Simulation summary

W2TiN3 in P63mc, on the lattice of TiNb2N3 / r2SCAN / avg. NN distance r_NN: 1.960 Å / mean W-site bond distance (CN = 4): 2.087 Å
Ru6Mo in C2/m, (100) surface plane, 8.4 Å film / r2SCAN / avg. NN distance r_NN: 2.568 Å / distance between the top and bottom atomic planes of the slab: 7.480 Å / closest atom–atom distance: 2.538 Å
In3BP3Sb in P3m1, on the lattice of Ga3BP3Sb / r2SCAN / avg. NN distance r_NN: 2.284 Å / mean In-site bond distance (CN = 4): 2.424 Å
Os2Pu in P63/mmc, +2.25% shear strain between [1-100] and [11-20] / PBEsol / avg. NN distance r_NN: 2.733 Å / smallest first-neighbour distance of osmium: 2.548 Å / longest Os bond length in the first coordination shell: 2.729 Å
NbZrCO in P4/mmm, on the lattice of ZrNbCN / PBEsol / avg. NN distance r_NN: 2.245 Å / mean O-site bond distance (CN = 6): 2.252 Å
ordered Sn0.5Ge0.25Si0.25 in P3m1, +1.5% biaxial strain in the (11-20) plane, other dimensions held / r2SCAN / avg. NN distance r_NN: 2.614 Å / smallest first-neighbour distance of tin: 2.632 Å / longest Sn bond length in the first coordination shell: 2.757 Å
ZnSrO2 in R-3m, +2% biaxial strain in the (10-10) plane, other dimensions held / HSE06 / avg. NN distance r_NN: 1.968 Å / smallest first-neighbour distance of oxygen: 1.768 Å / longest O bond length in the first coordination shell: 1.768 Å
TiLi2Na2O4 in C2/m, on the lattice of Na2Li2HfO4 / r2SCAN / avg. NN distance r_NN: 2.026 Å / mean Ti-site bond distance (CN = 6): 2.038 Å
Co2HfSc in P4/mmm, (110) surface plane, 8.8 Å film / r2SCAN / avg. NN distance r_NN: 2.623 Å / distance between the top and bottom atomic planes of the slab: 6.765 Å / closest atom–atom distance: 2.565 Å
Pd2Ge in P63/mmc, on the lattice of Pd2Sn / r2SCAN / avg. NN distance r_NN: 2.690 Å / mean Ge-site bond distance (CN = 11): 2.853 Å
fcc Cu, +3.6% shear strain between [001] and [110] / r2SCAN / avg. NN distance r_NN: 2.498 Å / smallest first-neighbour distance of copper: 2.498 Å / longest Cu bond length in the first coordination shell: 2.562 Å
FeNi3 in P4/nmm, (100) surface plane, 6.1 Å film / r2SCAN / avg. NN distance r_NN: 2.387 Å / distance between the top and bottom atomic planes of the slab: 4.777 Å / closest atom–atom distance: 2.361 Å
Ni2Se3 in R-3, on the lattice of V2Se3 / PBEsol / avg. NN distance r_NN: 2.388 Å / mean Ni-site bond distance (CN = 6): 2.405 Å
Cu4CoNb in F-43m, on the lattice of NbIrCu4 / r2SCAN / avg. NN distance r_NN: 2.506 Å / mean Co-site bond distance (CN = 16): 2.815 Å
ZnAu5Sr in I-4m2, (100) surface plane, 10.7 Å film / r2SCAN / avg. NN distance r_NN: 2.791 Å / distance between the top and bottom atomic planes of the slab: 9.758 Å / closest atom–atom distance: 2.624 Å
Sr2IrCuO6 in I4/m, (100) surface, 10.6 Å film / r2SCAN (remark: not the ground state) / avg. NN distance r_NN: 2.009 Å / distance between the top and bottom atomic planes of the slab: 10.10 Å / closest atom–atom distance: 1.784 Å
SnGeSeTe in Pm, +3% biaxial strain in the (001) plane, other dimensions held / r2SCAN+rVV10 / avg. NN distance r_NN: 2.710 Å / smallest first-neighbour distance of germanium: 2.522 Å / longest Ge bond length in the first coordination shell: 2.793 Å
Cu3Li5 in P4/mmm, on the lattice of Au5Cu3 / r2SCAN / avg. NN distance r_NN: 2.605 Å / mean Li-site bond distance (CN = 12): 2.862 Å
AuCuCs2Br6 in I4/mmm, (100) surface plane, 7.5 Å film / HSE06 / avg. NN distance r_NN: 2.660 Å / distance between the top and bottom atomic planes of the slab: 7.250 Å / closest atom–atom distance: 2.255 Å
AgNiPt2, (11-20) thin film, about 8 Å thick, with Cu for the outermost Ag / PBEsol / avg. NN distance r_NN: 2.527 Å / geometric thickness (center to center of the outermost atoms): 6.565 Å / substituent–host nearest-neighbor distance in the film: 2.578 Å
Au2ClF3 in C2, +3.6% shear strain between [001] and [010] / r2SCAN+D3(BJ) / avg. NN distance r_NN: 2.100 Å / smallest first-neighbour distance of fluorine: 2.007 Å / longest F bond length in the first coordination shell: 2.222 Å
WTa2N3 in P-6, on the lattice of Ta2NbN3 / r2SCAN / avg. NN distance r_NN: 2.082 Å / mean W-site bond distance (CN = 6): 2.167 Å
Al4Cu3Co in P4/mmm, (110) surface plane, 6.2 Å film / r2SCAN / avg. NN distance r_NN: 2.512 Å / distance between the top and bottom atomic planes of the slab: 4.264 Å / closest atom–atom distance: 2.434 Å
Zn3La2 in P-3m1, on the lattice of Sr2Zn3 / r2SCAN / avg. NN distance r_NN: 2.796 Å / mean La-site bond distance (CN = 7): 3.311 Å